DFT results

r2SCAN+U+rVV10 run on CsSrMn2I8 in P-3 finished: convex hull distance ΔE_hull = 107 meV/atom, electronic density of states at the Fermi level N(EF) = 0.62 per eV per atom, γ_bare = 17.5 mJ/(mol K²), density = 4.29 g cm⁻³, formation energy per atom including spin-orbit coupling = -1.116 eV atom⁻¹
r2SCAN+rVV10 run on AgCuSe₄SnZn in I4̄ finished: vib. entropy (50 K) = 57.6 J/(mol K), vib. entropy (100 K) = 134.4 J/(mol K), vib. entropy (200 K) = 248.8 J/(mol K), vib. entropy (298 K) = 323.2 J/(mol K), vib. entropy (600 K) = 459.2 J/(mol K), vib. entropy (1000 K) = 560.8 J/(mol K)
r2SCAN run on Ca₂Ge₄MnZn₃ in P4̄m2 finished: convex hull distance ΔE_hull = 19 meV/atom, atomization energy per atom = 3.14 eV atom⁻¹, electronic density of states at the Fermi level N(EF) = 0.14 per eV per atom, γ_bare = 3.3 mJ/(mol K²), density = 5.39 g cm⁻³
PBEsol+DMFT run on Nb6IrCo in I4/mmm finished: electronic specific heat coefficient = 23.112 mJ/(mol K²)
r2SCAN run on Mn5Pd4Au in P4/mmm finished: convex hull distance ΔE_hull = 13 meV/atom, atomization energy per atom = 4.09 eV atom⁻¹, electronic density of states at the Fermi level N(EF) = 0.19 per eV per atom, γ_bare = 4.6 mJ/(mol K²), density = 9.90 g cm⁻³, formation energy per atom including spin-orbit coupling = -0.493 eV atom⁻¹
r2SCAN run on GaInS₃SeZn in P1 finished: constant-volume heat capacity at 50 K = 49.0 J/(mol K), constant-volume heat capacity at 100 K = 97.3 J/(mol K), constant-volume heat capacity at 200 K = 144.2 J/(mol K), constant-volume heat capacity at 298 K = 159.6 J/(mol K), constant-volume heat capacity at 600 K = 170.8 J/(mol K), constant-volume heat capacity at 1000 K = 172.9 J/(mol K)
r2SCAN run on Au₆BiMg in P4/mmm finished: convex hull distance ΔE_hull = 81 meV/atom, atomization energy per atom = 3.20 eV atom⁻¹, electronic density of states at the Fermi level N(EF) = 0.35 per eV per atom, γ_bare = 6.56 mJ/(mol K²), density = 15.44 g cm⁻³, formation energy per atom including spin-orbit coupling = -0.108 eV atom⁻¹
r2SCAN+rVV10 run on GaGeSb in P3̄m1 finished: constant-volume heat capacity at 50 K = 25.2 J/(mol K), constant-volume heat capacity at 100 K = 48.9 J/(mol K), constant-volume heat capacity at 200 K = 66.0 J/(mol K), constant-volume heat capacity at 298 K = 70.5 J/(mol K), constant-volume heat capacity at 600 K = 73.8 J/(mol K), constant-volume heat capacity at 1000 K = 74.4 J/(mol K)
r2SCAN+rVV10 run on amorphous HfSrON (28.8 at.% Hf, 11.2 at.% Sr, 42.6 at.% O and 17.4 at.% N) (remark: a learned potential made the glass) finished: S_vib(300 K) = 2.72 k_B per atom, zero-point energy per atom = 62.3 meV/atom
r2SCAN run on Cu₁₁Sr₃ in Immm finished: convex hull distance ΔE_hull = 40 meV/atom, atomization energy per atom = 3.46 eV atom⁻¹, electronic density of states at the Fermi level N(EF) = 0.34 per eV per atom, γ_bare = 11.2 mJ/(mol K²), density = 6.33 g cm⁻³
r2SCAN+rVV10 run on La₆SSb₅ in C2/m finished: convex hull distance ΔE_hull = 15 meV/atom, atomization energy per atom = 5.20 eV atom⁻¹, electronic density of states at the Fermi level N(EF) = 0.23 per eV per atom, γ_bare = 6.5 mJ/(mol K²), density = 6.14 g cm⁻³, formation energy per atom including spin-orbit coupling = -1.667 eV atom⁻¹
r2SCAN run on MoNb₇ in I4/mmm finished: convex hull distance ΔE_hull = 11 meV/atom, atomization energy per atom = 6.36 eV atom⁻¹, electronic density of states at the Fermi level N(EF) = 1.23 per eV per atom, γ_bare = 23.12 mJ/(mol K²), density = 8.77 g cm⁻³